Simulation summary

| Crystal | Symmetry | Method | Result |
|---|---|---|---|
| Sc₄Ag₃ | I4/mmm, #139 | r2SCAN | ρλ product along the least favorable axis 47.3 ×10⁻¹⁶ Ω m²; degree of transport spin polarisation -19 % |
| LaPtAu | Imm2, #44 | r2SCAN | ρλ product along the least favorable axis 24.5 ×10⁻¹⁶ Ω m² |
| hexagonal Laves phase VBe₂ | - | r2SCAN | ρλ product along the least favorable axis 18.1 ×10⁻¹⁶ Ω m² |
| La2Pd4In3 | Cmce | r2SCAN | ρλ product along the least favorable axis 25.7 ×10⁻¹⁶ Ω m² |
| CaHfIr₂Al | I-4m2, #119 | r2SCAN | ρλ product along the least favorable axis 21.1 ×10⁻¹⁶ Ω m² |
| AgCuPSe₄ | I-4, #82 | r2SCAN+rVV10 | ρλ product along the least favorable axis 32.4 ×10⁻¹⁶ Ω m² |
| CaAgAu | Imm2 | r2SCAN | ρλ product along the least favorable axis 22.1 ×10⁻¹⁶ Ω m² |
| HfCrSi | P-62m, #189 | r2SCAN | ρλ product along the least favorable axis 77.0 ×10⁻¹⁶ Ω m²; degree of transport spin polarisation 23 % |
| AuAs₄ | P2₁/c, #14 | r2SCAN | ρλ product along the least favorable axis 40.3 ×10⁻¹⁶ Ω m² |
| Sr₂NiPt₃Sb₄ | P-4m2, #115 | r2SCAN | ρλ product along the least favorable axis 36.0 ×10⁻¹⁶ Ω m² |
| SrPt₂CuSi₂ | P-3m1, #164 | r2SCAN | ρλ product along the least favorable axis 183 ×10⁻¹⁶ Ω m² |
| Rh₆Pt | C2/m, #12 | r2SCAN | ρλ product along the least favorable axis 4.43 ×10⁻¹⁶ Ω m² |
| TiTaN | P3m1 | r2SCAN | ρλ product along the least favorable axis 24.1 ×10⁻¹⁶ Ω m² |
| SnTa₄Se₈ | P6₃/mmc, #194 | r2SCAN | ρλ product along the least favorable axis 214 ×10⁻¹⁶ Ω m² |
| LaScZn₃ | Cmcm, #63 | r2SCAN | ρλ product along the least favorable axis 28.4 ×10⁻¹⁶ Ω m²; degree of transport spin polarisation 1 % |
| Ti8WSn2 | Immm | r2SCAN | ρλ product along the least favorable axis 59.4 ×10⁻¹⁶ Ω m² |
| ScZrNi₄In₂ | P-6m2, #187 | r2SCAN | ρλ product along the least favorable axis 14.0 ×10⁻¹⁶ Ω m² |
| Y₃NiPd₂ | P4/mmm, #123 | r2SCAN | ρλ product along the least favorable axis 10.2 ×10⁻¹⁶ Ω m² |
| MgRh2ZnGa2 | P-3m1 | r2SCAN | ρλ product along the least favorable axis 11.6 ×10⁻¹⁶ Ω m² |
| NbV₆W | Amm2, #38 | r2SCAN | ρλ product along the least favorable axis 14.3 ×10⁻¹⁶ Ω m² |
| LaAu₂In₃ | C2/m, #12 | r2SCAN | ρλ product along the least favorable axis 50.0 ×10⁻¹⁶ Ω m² |
| MgPt2B | P6222 | r2SCAN | ρλ product along the least favorable axis 14.4 ×10⁻¹⁶ Ω m² |
| SrCa5Bi6 | P2/m | r2SCAN+rVV10 | ρλ product along the least favorable axis 61.8 ×10⁻¹⁶ Ω m² |
| β-MgAgSb | - | r2SCAN | ρλ product along the least favorable axis 76.3 ×10⁻¹⁶ Ω m² |